Computed values

LiSc2NbO6 in P21/c
functional: DFT-HSE06
average volume per atom: 11.0 Å³ per atom

ScRu2Al10 in Cmcm
functional: DFT-r2SCAN
number of electrons in occupied 3d states per Sc atom: 1.9
centroid of the occupied Sc 3d PDOS (EF = 0): -1.89 eV
number of electrons in occupied 4d states per Ru atom: 7.7
centroid of the occupied Ru 4d PDOS (EF = 0): -2.83 eV
number of electrons in occupied 3p states per Al atom: 2.1
centroid of the occupied Al 3p PDOS (EF = 0): -4.02 eV

Zr3CoNiAuAl3 in P-6
functional: DFT-r2SCAN
DOS(EF): 0.33 per eV per atom

CaAl6 in P4/nbm
functional: DFT-r2SCAN
CIELAB lightness: 86
CIE 1976 a* coordinate: -1
yellowness (b*): -5
CIELAB chroma C*: 6

Ge2BiSbS5 in Cm
functional: PET-MAD-S 1.6 (machine-learned potential)
remark: without LO-TO splitting
highest phonon wavenumber at q = 0 (without LO–TO splitting): 293 cm^-1

Li4(BH4)(NH2)3 in I213
functional: DFT-r2SCAN
CBM effective mass: 0.64 mₑ

Sc2Se2Te in Immm, +0.5% biaxial strain in the (001) plane
functional: DFT-r2SCAN
computed band gap: 1.05 eV

Fe15Co in Pm-3m
functional: DFT-r2SCAN
maximum phonon frequency: 310 cm^-1
phonon band center: 220 cm^-1
Debye temperature from the mean lattice vibrational frequency: 422 K
maximum phonon gap: 0 cm^-1
vibrational zero-point energy: 41.0 meV per atom
specific heat cv at 298 K: 0.403 kJ/(kg K)

NbCo2Si in Fm-3m
functional: MACE-MPA-0 (machine-learned potential)
average volume per atom: 12.3 Å³ per atom

Fd-3m LaPt2(111) on P212121 ZnO2H2(010)
functional: r²SCAN+rVV10 with HSE06 band edges
remark: this method failed a lab check: a barrier's change between two metals on one substrate
φBn: 0.25 eV
φBp: 4.67 eV

CrSb2S6 in C2/m, at 300 K
functional: r²SCAN+rVV10
remark: metallic, and in good metals electrons carry most of the heat; the lattice part leaves out scattering by electrons, so may be too high
a-axis lattice thermal conductivity of a single 100 nm grain: 2.5 W m⁻¹ K⁻¹
lattice thermal conductivity κL of an individual 100 nm crystallite along the b axis: 7.0 W m⁻¹ K⁻¹
phonon thermal conductivity in the c direction inside one 100 nm grain: 2.1 W m⁻¹ K⁻¹

Ti4HgCdN2 in P-6m2
functional: DFT-r2SCAN
ρλ figure of merit along the worst transport axis: 24.8 ×10⁻¹⁶ Ω m²

Sc3GeTe2 in Immm, using the Sc3SiTe2 cell parameters
functional: PET-OMAD-S (machine-learned potential)
lowest q = 0 optical phonon frequency ν_opt (minus sign if imaginary): 70.40 cm^-1

copper(II) metavanadate in P21/c
functional: r²SCANh
average volume per atom: 9.9 Å³ per atom

Ag2ScInO4 in P-3m1, H interstitial defect, in equilibrium with the host's decomposition products
functional: r²SCAN with HSE06 band edges
defect formation energy with EF halfway between the VBM and CBM: 1.26 eV

Sr2CuO4 in I4/mmm
functional: DFT-r2SCAN
Vzz(Sr): -0.81 ×10²¹ V/m²
quadrupole asymmetry parameter for strontium: 0.00
magnitude of the Sr quadrupole coupling constant: 6.00 MHz
highest Sr NQR frequency: 1.00 MHz
Vzz(Cu): 2.95 ×10²¹ V/m²
quadrupole asymmetry parameter for copper: 0.00

TlScGeI6 in P312
functional: r²SCAN+rVV10
closest Sc–I contact distance: 2.89 Å
closest Ge–I contact distance: 2.97 Å
closest Tl–I contact distance: 3.41 Å

Sr2ScNpO6 in P21/c
functional: DFT-r2SCAN
energy above the convex hull: 0.0 meV per atom
cohesive energy (E_coh): 6.37 eV atom⁻¹
calculated density: 6.45 g/cm³
E_form (SOC): -3.488 eV atom⁻¹

Sc2Ni2In in P4/mbm
functional: DFT-r2SCAN
absorption cross section per unit volume of a small sphere in water from 400 to 700 nm: 17 μm²/μm³
absorption cross section per unit volume of a small sphere in water from 700 to 1350 nm: 4.9 μm²/μm³

wolframite-type InVO4 in P2/c, Er substituting for In, 1 in 4
functional: DFT-HSE06
computed maximum gap around the Fermi energy: 3.234 eV
computed energy gap between occupied and unoccupied states: 3.234 eV
total spin magnetic moment of the cell: 3 Bohr magnetons
highest spin moment of any atom: 2.957 Bohr magnetons

copper(I) tetracyanoborate in P-43m
functional: at 0 K, r²SCAN+rVV10
maximum rij^S: 9.93 pm/V
highest clamped EO figure of merit n³r: 55.4 pm/V
n³r^S/ε in the optimum orientation (ε ∥ applied field): 16.67 pm/V

tetragonal ZrO2(001)/β-TeO3(01-12) stack
functional: r²SCAN+rVV10
work per unit area to separate the interface into two free surfaces: 2.62 J/m²
closest atomic contact across the interface: 1.89 Å
interface dipole: -1.18 eV

Sr2AgSi in R3m
functional: r²SCAN+rVV10
Sr 4d contribution to N(EF) in states per eV per Sr atom: 0.35
Ag 4d contribution to N(EF) in states per eV per Ag atom: 0.062
Si 3p contribution to N(EF) in states per eV per Si atom: 0.47

Cs4Pr6C2I13 in I41/amd
functional: r²SCAN+rVV10
DOS(EF): 0.090 per eV per atom

Ga2Se2Te in I41md, S substituting for Se, 1 in 12
functional: PET-MAD-S 1.6 (machine-learned potential)
substitution energy E_sub: -0.23 eV

R-3m TlBiS2(10-11) on I4/mmm Rb2HgO2(101)
functional: r²SCAN+rVV10 with HSE06 band edges
barrier height for holes going from TlBiS2 to Rb2HgO2: 1.85 eV
barrier height for electrons going from Rb2HgO2 to TlBiS2: -1.15 eV

Ir0.25Mo0.75O2 in P42/mnm, randomly mixed alloy
functional: r²SCAN+U
⟨dNN(Mo–O)⟩: 2.03 Å
⟨dNN(Ir–O)⟩: 2.01 Å

MgCoCr4O8 in I-4m2
functional: r²SCAN+U
phonon free energy Fph(50 K): 77 meV per atom
phonon free energy Fph(100 K): 76 meV per atom
phonon free energy Fph(200 K): 71 meV per atom
phonon free energy Fph(298 K): 60 meV per atom
phonon free energy Fph(600 K): -9 meV per atom
phonon free energy Fph(1000 K): -155 meV per atom

BiSc3S6 in P21/m, S 2p core level, reference: 2H-TaS2, in space group 194
functional: DFT-r2SCAN
core-level-to-VBM binding energy difference: 160.24 eV
core-level shift (CLS): -0.57 eV
initial-state contribution to the binding energy shift: -0.94 eV
screening contribution to the core-level shift: 0.37 eV

Fe4Pd15Ag in P4/mmm
functional: DFT-r2SCAN
Fe 3d contribution to N(EF) in states per eV per Fe atom: 0.36
Pd 4d contribution to N(EF) in states per eV per Pd atom: 0.58
Ag 4d contribution to N(EF) in states per eV per Ag atom: 0.10

Sr2GaCmO5 in Fmmm
functional: DFT-r2SCAN
magnitude of the Cm spin magnetic moment with spin-orbit coupling: 6.17 Bohr magnetons

La4Bi2Te in I-42d, (310) face
functional: DFT-r2SCAN
surface energy σ: 0.76 J/m²